First-principles data

Crystal & Space group & System & Theory & Result \\
\hline
rhombohedral CoAlO3 & R3c, #161 & temperature: 300 & Boltzmann equation in r²SCAN & orientation-averaged phonon thermal conductivity at room temperature from r²SCAN Boltzmann transport calculations 60.37 W m⁻¹ K⁻¹; lowest directional κ_L at room temperature (r2SCAN) 56.3 W m⁻¹ K⁻¹; highest-to-lowest directional ratio of lattice thermal conductivity κ_l at room temperature obtained by solving the BTE with r2SCAN force constants 1.22; average phonon linewidth-to-frequency ratio at room temperature from the Boltzmann transport equation with r2SCAN 0.40 %; fraction of the phonon thermal conductivity carried by interband tunneling at room temperature (r2SCAN BTE) 0.00 % \\
monoclinic Ca4AgIn & P2_1/m, #11 & - & DFT (r2SCAN) & volume per atom 31.5 Å³ per atom \\
Mg2RhGe2 & P4/mbm & - & DFT (r2SCAN) & real part of the dielectric function at 633 nm 11; absorptive part ε_2 of the complex permittivity for 633 nm light 16 \\
monoclinic WO3 & P2_1/c, #14 & lithium at an interstitial site (Li_i), in the growth limit that most favours this defect & r²SCAN with HSE06 band edges & defect formation enthalpy with the Fermi energy at midgap -1.14 eV \\
trigonal AlAu & P-3m1, #164 & superlattice with 4/4 periodicity & SCAN+rVV10 & volume per atom 16.6 Å³ per atom \\
Ta2MoCo & P4/mmm & - & DFT (r2SCAN) & Co spin moment magnitude (with SOC) 1.53 μ_B; net spin magnetic moment including spin–orbit interaction 1.23 μB per formula unit \\
In2Al & P4/mbm & - & DFT (r2SCAN) & total magnetic moment per atom 0.00 Bohr magnetons per atom \\
tetragonal TaVP2O10 & P4mm, #99 & pressurized to 2 GPa & DFT (r2SCAN) & 50th-percentile optical transition energy 6.668 eV \\
GeSb2Se4 & R3m & - & hybrid DFT (HSE06) & computed band-gap energy 0.32 eV \\
In2Sn3Br8 & C2/m & - & r²SCAN+rVV10 & principal EFG component V_zz at the In site -2.56 ×10²¹ V/m²; In-site field-gradient asymmetry parameter 0.67; magnitude of e²qQ/h at the In site 47.7 MHz; highest-frequency In NQR line 7.65 MHz \\
MgCd5S2Te4 & P3m1 & at 6 GPa & DFT (LDA) & volume per atom 26.9 Å³ per atom \\
monoclinic La3Au8Ge3 & C2/m, #12 & - & DFT (r2SCAN) & electron occupation of the 5d subshell per lanthanum atom 2.2; occupied La 5d band center relative to the Fermi level -3.05 eV; electron occupation of the 4f subshell per lanthanum atom 0.2; occupied La 4f band center relative to the Fermi level -2.38 eV; electron occupation of the 5d subshell per gold atom 9.6; occupied Au 5d band center relative to the Fermi level -4.81 eV \\
trigonal KNiIrCl6 & P312, #149 & - & r²SCAN+U+rVV10 & energy above the ground-state hull 22 meV per atom; D_calc 3.69 g/cm³; formation enthalpy with spin-orbit coupling -1.143 eV/atom \\
monoclinic SrWN3 & C2/m, #12 & at T = 300 K & DFT (r2SCAN) & phonon frequency below which 50% of the heat is carried for a grain size of 100 nm 79 cm⁻¹; phonon frequency below which 90% of the heat is carried for a grain size of 100 nm 185 cm⁻¹ \\
orthorhombic ScZrPt4Si2 & Amm2, #38 & - & DFT (r2SCAN) & L* 77; color coordinate a* -2; yellowness (b*) -1; metric chroma C*_ab 2 \\
SrAgP & P63/mmc & - & DFT (r2SCAN) & C11 143 GPa; C12 48.4 GPa; C13 28.9 GPa; C33 83.5 GPa; C44 33.7 GPa \\